First-principles data

formula  space group  method  result  measured
monoclinic MnBiLi₃O₆  C2, no. 5  r2SCAN+U shifted to the HSE06 gap  refractive index in the long-wavelength limit 2.14; high-frequency dielectric constant ε∞ 4.56; refractive index n (λ = 589 nm) 2.24; static electronic birefringence 0.231; double refraction for 589 nm light 0.272; νd 15  -
C2H8INS  P21/c  r2SCAN+rVV10 shifted to the HSE06 gap  refractive index in the long-wavelength limit 1.78; high-frequency dielectric constant ε∞ 3.18; refractive index n (λ = 589 nm) 1.82; static electronic birefringence 0.067; double refraction for 589 nm light 0.071; νd 31  -
rhombohedral PbAg₂BaCl₆  R3, no. 146  r2SCAN shifted to the HSE06 gap with spin–orbit coupling  refractive index in the long-wavelength limit 1.92; high-frequency dielectric constant ε∞ 3.67; refractive index n (λ = 589 nm) 1.97; static electronic birefringence 0.056; double refraction for 589 nm light 0.066; νd 24  -
orthorhombic BiY₂SbO₈  Cmmm, no. 65  r2SCAN shifted to the HSE06 gap  refractive index in the long-wavelength limit 2.03; high-frequency dielectric constant ε∞ 4.12; refractive index n (λ = 589 nm) 2.12; static electronic birefringence 0.158; double refraction for 589 nm light 0.145; photon energy hν at the 1 per micron onset of direct absorption 2.64 eV  -
tetragonal CrK₂FrO₄  I4̄2m, no. 121  r2SCAN+U shifted to the HSE06 gap  refractive index in the long-wavelength limit 1.74; high-frequency dielectric constant ε∞ 3.04; refractive index n (λ = 589 nm) 1.78; static electronic birefringence 0.012; double refraction for 589 nm light 0.013; photon energy hν at the 1 per micron onset of direct absorption 2.53 eV  -
trigonal Ra₂H₃Cl  P3̄m1, no. 164  r2SCAN shifted to the HSE06 gap  refractive index in the long-wavelength limit 1.92; high-frequency dielectric constant ε∞ 3.68; refractive index n (λ = 589 nm) 1.98; static electronic birefringence 0.044; double refraction for 589 nm light 0.053; νd 21  -
trigonal calcium metaniobate  P3̄1m, no. 162  r2SCAN shifted to the HSE06 gap  refractive index in the long-wavelength limit 2.08; high-frequency dielectric constant ε∞ 4.33; refractive index n (λ = 589 nm) 2.14; static electronic birefringence 0.175; double refraction for 589 nm light 0.193; νd 28  CaNb2O6 (fersmite, Pbcn): refractive index = 2.18 (single crystal, greatest principal value)
monoclinic Fe₂TlNaI₈  C2/m, no. 12  r2SCAN+U+rVV10 shifted to the HSE06 gap  refractive index in the long-wavelength limit 2.15; high-frequency dielectric constant ε∞ 4.64; refractive index n (λ = 589 nm) 2.63; static electronic birefringence 0.069; double refraction for 589 nm light 0.178; photon energy hν at the 1 per micron onset of direct absorption 2.15 eV  -
monoclinic NbSr₂N₃  C2/c, no. 15  r2SCAN shifted to the HSE06 gap  refractive index in the long-wavelength limit 2.44; high-frequency dielectric constant ε∞ 5.97; refractive index n (λ = 589 nm) 2.67; static electronic birefringence 0.189; double refraction for 589 nm light 0.320; photon energy hν at the 1 per micron onset of direct absorption 2.41 eV  -
orthorhombic Mn₂RaO₃  Immm, no. 71  r2SCAN+U shifted to the HSE06 gap  refractive index in the long-wavelength limit 2.05; high-frequency dielectric constant ε∞ 4.21; refractive index n (λ = 589 nm) 2.11; static electronic birefringence 0.034; double refraction for 589 nm light 0.034; photon energy hν at the 1 per micron onset of direct absorption 3.47 eV  -
Cs2GeBr5F  I4mm  r2SCAN+rVV10 shifted to the HSE06 gap  refractive index in the long-wavelength limit 1.84; high-frequency dielectric constant ε∞ 3.38; refractive index n (λ = 589 nm) 1.91; static electronic birefringence 0.040; double refraction for 589 nm light 0.041; photon energy hν at the 1 per micron onset of direct absorption 2.72 eV  -
NaSb3O4Cl2  Amm2  r2SCAN shifted to the HSE06 gap  refractive index in the long-wavelength limit 2.21; high-frequency dielectric constant ε∞ 4.87; refractive index n (λ = 589 nm) 2.30; static electronic birefringence 0.143; double refraction for 589 nm light 0.157; νd 17  -
triclinic VBaF₆  P1̄, no. 2  r2SCAN+U shifted to the HSE06 gap  refractive index in the long-wavelength limit 1.61; high-frequency dielectric constant ε∞ 2.59; refractive index n (λ = 589 nm) 1.63; static electronic birefringence 0.049; double refraction for 589 nm light 0.052; νd 46  -
tetragonal PdBaTe  I4₁md, no. 109  r2SCAN+rVV10 shifted to the HSE06 gap  refractive index in the long-wavelength limit 3.15; high-frequency dielectric constant ε∞ 9.95; refractive index n (λ = 589 nm) 3.96; static electronic birefringence 0.239; double refraction for 589 nm light 1.131; photon energy hν at the 1 per micron onset of direct absorption 1.21 eV  -
monoclinic Y₅FrS₈  C2/m, no. 12  r2SCAN+rVV10 shifted to the HSE06 gap  refractive index in the long-wavelength limit 2.27; high-frequency dielectric constant ε∞ 5.13; refractive index n (λ = 589 nm) 2.38; static electronic birefringence 0.086; double refraction for 589 nm light 0.106; νd 14  -
orthorhombic TaCr₃Ag₂S₈  Pmna, no. 53  r2SCAN shifted to the HSE06 gap  refractive index in the long-wavelength limit 3.28; high-frequency dielectric constant ε∞ 10.8; refractive index n (λ = 589 nm) 3.43; static electronic birefringence 0.069; double refraction for 589 nm light 0.084; photon energy hν at the 1 per micron onset of direct absorption 1.07 eV  -